First-principles data

tetragonal BaSiAs2 [I-42d], temperature: 600, bands: hse06, carriers: holes, doping: 19
functional: phonons at Γ and the response to a field (r2SCAN+rVV10)
relative permittivity εr (static, AMSET input): 15.8
effective energy of the polar optical phonons: 20 meV